Calculated properties

Mo2Au2CO2 (No. 166), (0001) surface by r²SCAN => surface formation energy 0.1 J m-2
Zr6PtBi2 (No. 189) by rev-vdW-DF2 => DOS within ~0.4 eV of E_F 0.782 states/eV per atom
YNiRh (No. 74) by r²SCAN => V_zz at the Y nucleus -0.48 ×10²¹ V/m², EFG asymmetry parameter η at the Y site 0.75, V_zz at the Ni nucleus -2.21 ×10²¹ V/m², EFG asymmetry parameter η at the Ni site 0.52, size of the Ni NMR quadrupolar coupling C_Q 8.65 MHz, highest ν_NQR(Ni) 4.51 MHz
CdZn3Ge2O8 (No. 166) by AM05 => hole effective mass (harmonic mean over directions) 1.241 m₀
La3NiPt (P21/m) by r²SCAN => V_zz at the Ni nucleus 5.72 ×10²¹ V/m², EFG asymmetry parameter η at the Ni site 0.25, size of the Ni NMR quadrupolar coupling C_Q 22.4 MHz, highest ν_NQR(Ni) 11.3 MHz
CoNi2Bi2S2 (No. 24) by r2SCAN+rVV10 => ρ_calc 8.75 g cm⁻³, ΔE vs. competing phases 55 meV per atom, cohesive energy 3.96 eV atom⁻¹, density of states at the Fermi level 0.33 per eV per atom
Zn3InAlSe6 (No. 146), (0001) in-plane biaxial strain of +3%, no out-of-plane cell relaxation by MVS => calculated E_g^dir 2.346 eV
Mg3MoN3 (Cmcm), (001) surface, ending in Mg3MoN3 over Mg3MoN3, from the bulk band edges by HSE06 => conduction band minimum below the vacuum level 3.3 eV
CoNi3Pd4 (No. 12) by r²SCAN => ω_p 5.63 eV, Fermi-surface rms average of v_F 3.86 ×10⁵ m/s, electrical resistivity times electron MFP 8.88 ×10⁻¹⁶ Ω m², minimum unscreened plasma frequency 5.49 eV, ω_p,max 5.77 eV, resistivity–mean free path product along the best axis 8.52 ×10⁻¹⁶ Ω m²
ordered Mg0.75Zn0.25O (No. 12) by PBEsol (remark: without LO-TO splitting) => top zone-centre optical mode 550 cm-1
La2Ir3PdSi4 (No. 115) by HSEsol => calculated energy band gap 0.0 eV
Na2TlSbSe4 (No. 119) by HSE06 => calculated energy band gap 0.0 eV